Simulation summary

1. Fe9Co7 intermetallic (space group Pm-3m, cubic): r²SCAN shear modulus μ 120 GPa, modulus of elasticity in tension 300 GPa
2. Ca2AuGa3Al4 intermetallic (space group P-4m2, tetragonal): r²SCAN shear modulus μ 35.0 GPa, modulus of elasticity in tension 90.1 GPa, Poisson ratio (ν) 0.29, theoretical density 4.97 g/cc, hydrostatic bulk modulus 69.4 GPa, Ranganathan–Ostoja-Starzewski anisotropy index 0.33
3. La3AgIn2 (space group P4/mmm): r²SCAN shear modulus μ 22.0 GPa, modulus of elasticity in tension 57.6 GPa, Poisson ratio (ν) 0.31, theoretical density 6.99 g/cc, hydrostatic bulk modulus 50.3 GPa, Ranganathan–Ostoja-Starzewski anisotropy index 1.2
4. Mn3Fe (space group Immm): r²SCAN shear modulus μ 76.6 GPa, modulus of elasticity in tension 179 GPa, Poisson ratio (ν) 0.17, theoretical density 7.28 g/cc, hydrostatic bulk modulus 90.1 GPa, Ranganathan–Ostoja-Starzewski anisotropy index 1.6
5. Ga27As26N (space group F-43m, cubic): r²SCAN shear modulus μ 48.3 GPa, modulus of elasticity in tension 119 GPa, Poisson ratio (ν) 0.23, theoretical density 5.32 g/cc, hydrostatic bulk modulus 74.1 GPa, Ranganathan–Ostoja-Starzewski anisotropy index 0.43
6. YNbO4 (yttrium niobium oxide) (space group P2/c, monoclinic): r²SCAN shear modulus μ 70 GPa, modulus of elasticity in tension 183 GPa
7. ScFe6Ge6 (scandium iron germanide) (space group P6/mmm, hexagonal): r²SCAN shear modulus μ 86.5 GPa, modulus of elasticity in tension 213 GPa, Poisson ratio (ν) 0.23, theoretical density 7.53 g/cc, hydrostatic bulk modulus 133 GPa, Ranganathan–Ostoja-Starzewski anisotropy index 0.27
8. Sr2RhAuN (strontium rhodium gold nitride) (space group P4/mmm, tetragonal): r²SCAN shear modulus μ 37.3 GPa, modulus of elasticity in tension 96.0 GPa, Poisson ratio (ν) 0.29, theoretical density 7.41 g/cc, hydrostatic bulk modulus 67.7 GPa, Ranganathan–Ostoja-Starzewski anisotropy index 1.9
9. Sr2CaIn2As4 (strontium calcium indium arsenide) (space group C2/m, monoclinic): r2SCAN+rVV10 shear modulus μ 24.3 GPa, modulus of elasticity in tension 61.9 GPa, Poisson ratio (ν) 0.28, theoretical density 5.11 g/cc, hydrostatic bulk modulus 45.7 GPa, Ranganathan–Ostoja-Starzewski anisotropy index 0.60
10. SrAgAl6 (space group P4/mmm): r²SCAN shear modulus μ 32.4 GPa, modulus of elasticity in tension 83.6 GPa, Poisson ratio (ν) 0.29, theoretical density 3.59 g/cc, hydrostatic bulk modulus 64.3 GPa, Ranganathan–Ostoja-Starzewski anisotropy index 0.98
11. rock-salt CeP: r2SCAN+rVV10 shear modulus μ 52.8 GPa, modulus of elasticity in tension 125 GPa, Poisson ratio (ν) 0.18, theoretical density 5.55 g/cc, hydrostatic bulk modulus 65.6 GPa, Ranganathan–Ostoja-Starzewski anisotropy index 0.84 [experiment: density 5.506 g/cm³ (X-ray)]
12. MgHgZn2Te4 (space group I-4): r2SCAN+rVV10 shear modulus μ 18 GPa, modulus of elasticity in tension 48 GPa
13. beta-TeO3: r2SCAN+rVV10 shear modulus μ 117 GPa, modulus of elasticity in tension 265 GPa
14. Hf6MnZn5 (space group Immm): r²SCAN shear modulus μ 61.5 GPa, modulus of elasticity in tension 160 GPa, Poisson ratio (ν) 0.30, theoretical density 11.6 g/cc, hydrostatic bulk modulus 133 GPa, Ranganathan–Ostoja-Starzewski anisotropy index 1.2
15. CaPdIn4 intermetallic (space group Cmcm, orthorhombic): r²SCAN shear modulus μ 27.1 GPa, modulus of elasticity in tension 70.9 GPa, Poisson ratio (ν) 0.31, theoretical density 7.10 g/cc, hydrostatic bulk modulus 60.9 GPa, Ranganathan–Ostoja-Starzewski anisotropy index 0.65
16. Lu2ZrO5 (lutetium zirconium oxide) (space group P-1, triclinic): r²SCAN shear modulus μ 77 GPa, modulus of elasticity in tension 200 GPa